{"compound": "Sc3CoGa5", "space_group": "Amm2, No. 38", "method": "r²SCAN", "average Sc Bader charge [e]": 1.48, "average Co Bader charge [e]": -0.59, "average Ga Bader charge [e]": -0.77}
{"compound": "CuMnTeSe", "space_group": "R3m, No. 160", "method": "r²SCAN+rVV10", "average Cu Bader charge [e]": 0.29, "average Mn Bader charge [e]": 1.08, "average Te Bader charge [e]": -0.38, "average Se Bader charge [e]": -0.98}
{"compound": "Tl2MnTe3O12", "space_group": "R-3m, No. 166", "method": "r²SCAN", "average Tl Bader charge [e]": 0.88, "average Mn Bader charge [e]": 2.07, "average Te Bader charge [e]": 3.49, "average O Bader charge [e]": -1.19}
{"compound": "Ba3SrTi4O12", "space_group": "I4mm, No. 107", "method": "r²SCAN", "average Ba Bader charge [e]": 1.57, "average Sr Bader charge [e]": 1.64, "average Ti Bader charge [e]": 2.31, "average O Bader charge [e]": -1.30}